DFT results

With DFT-r2SCAN, we obtain for Sr5In4Ga (P4/mmm) a reflectance at 450 nm of 62 %, a reflectance at 550 nm of 51 %, a reflectance at 633 nm of 67 % and a reflectance at 650 nm of 68 %.
With DFT-r2SCAN, we obtain for Er5Tl3 (I4/mcm) a reflectance at 450 nm of 30 %, a reflectance at 550 nm of 47 %, a reflectance at 633 nm of 56 % and a reflectance at 650 nm of 57 %.
Calculations on Zr2Ti3Ir (P6_3/mmc) with DFT-r2SCAN yield a reflectance at 450 nm of 49 %, a reflectance at 550 nm of 53 %, a reflectance at 633 nm of 62 % and a reflectance at 650 nm of 64 %.
With DFT-r2SCAN, we obtain for Ca3Ir4Si4 (I-43m) a reflectance at 450 nm of 38 %, a reflectance at 550 nm of 34 %, a reflectance at 633 nm of 42 % and a reflectance at 650 nm of 45 %.